{"compound": "SrBa2F8", "space_group": "C2/m, monoclinic", "method": "HSE06 hybrid DFT", "computed smallest valence-to-conduction band separation at the same k-point [eV]": 2.97}
{"compound": "PdRb2Br2Cl2", "space_group": "Cmmm, orthorhombic", "method": "HSE06 hybrid DFT", "computed smallest valence-to-conduction band separation at the same k-point [eV]": 2.72, "computed band-gap energy (incl. SOC) [eV]": 2.66}
{"compound": "C14H11KO4", "space_group": "C2/c", "method": "r²SCAN+rVV10", "computed smallest valence-to-conduction band separation at the same k-point [eV]": 3.94}
{"compound": "SiC", "space_group": "P42/mnm", "method": "HSE06 hybrid DFT", "computed smallest valence-to-conduction band separation at the same k-point [eV]": 3.83, "theoretical density [g/cc]": 3.11, "E_compound − E_competing phases [meV per atom]": 88, "observed": "SiC (3C, F-43m): smallest direct gap = 6.0 eV (298 K); SiC (6H, P63mc): density = 3.22 g/cm³ (ceramic, 298 K, hot-pressed SiC-N grade, minor sintering additives, about 0.6 wt% O)"}
{"compound": "GdSb5O12", "space_group": "R-3m, rhombohedral", "method": "HSE06 hybrid DFT", "computed smallest valence-to-conduction band separation at the same k-point [eV]": 4.93, "computed band-gap energy (incl. SOC) [eV]": 4.57}
{"compound": "PuCd2AgO6", "space_group": "R3, rhombohedral", "method": "r²SCAN+U", "computed smallest valence-to-conduction band separation at the same k-point [eV]": 1.03, "computed band-gap energy (incl. SOC) [eV]": 0.87}
{"compound": "Ba2CO3F2", "space_group": "Pbcn, orthorhombic", "method": "HSE06 hybrid DFT", "computed smallest valence-to-conduction band separation at the same k-point [eV]": 6.85, "computed band-gap energy (incl. SOC) [eV]": 6.85}
{"compound": "TbBrCl2", "space_group": "C2/m, monoclinic", "method": "HSE06 hybrid DFT", "remark": "4f levels left out", "computed smallest valence-to-conduction band separation at the same k-point [eV]": 5.54}